Computed values

rhombohedral KZrTe₂(112̄0) slab (space group R3m, #160), 4.1 Å thick layer / r2SCAN / mean distance to the closest neighbouring atom 3.032 angstrom / slab thickness d between the centres of the outermost atoms 2.655 angstrom / shortest nearest-neighbor distance 2.832 angstrom
monoclinic CsRbThBaS₄ (space group P2/m, #10), in the unit cell of CsRbThPbS₄ / HSE06 / mean distance to the closest neighbouring atom 2.970 angstrom / avg. NN distance at the Ba site (6 neighbors) 3.080 angstrom
monoclinic ordered Ag₂In₀.₅Ga₂.₅ (space group Cm, #8), in the unit cell of Pd₄InGa₅ / PBEsol / mean distance to the closest neighbouring atom 2.574 angstrom / avg. NN distance at the Ag site (11 neighbors) 2.812 angstrom
rhombohedral ordered Mg₀.₄Cd₀.₆S₀.₆Se₀.₄ (space group R3m, #160), under biaxial strain of +3% in the (0001) plane, other dimensions fixed / HSE06 / mean distance to the closest neighbouring atom 2.580 angstrom / shortest Se nearest-neighbour distance 2.614 angstrom / longest Se bond length in the first coordination shell 2.691 angstrom